Computed values

According to MS0, the neutral point defect N_i in Zr3TiN4 in Cmmm (32-atom supercell, referenced to the pure elements) (remark: doubtful: it includes the strain energy of another functional's geometry) has a formation energy E_f of 2.7 eV.

At the HSE06+D3(BJ) level, C4H8N12Se6 in P21/c (remark: doubtful: the gap is so narrow that the bands may be inverted) shows a CBM effective mass of 0.90 m_0.

At the G₀W₀@r²SCAN level, SrLa2O4 in Cmce (start: r²SCAN, carriers: holes) shows a hole mass m_h at the G_0W_0 level (min. over directions) of 1.77 m_0, a G₀W₀ quasiparticle hole mass in the direction of largest mass of 2.08 m_0, an assured hole density-of-states effective mass (G0W0) of 1.72 m_0, a G0W0 Fermi surface complexity factor for holes of 0.8 and an assured G₀W₀ valence-band complexity factor of 0.8.

According to r²SCAN, Rb2Pu(BO3)2 in R-3m has a volume per atom of 15 Å3/atom.